DFT results

Task: estimate the r²SCAN+rVV10 with HSE06 band edges result for the point defect Mg_Hg in ordered Mg0.5Hg0.5Te (#122) (growth conditions giving the lowest defect formation energy).
Answer: formation energy with Fermi level in mid gap -0.03 eV

Q: What does r2SCAN give for Hf2NZn (#194) (treated as non-magnetic)?
A: The formation energy is -1.04 eV per atom.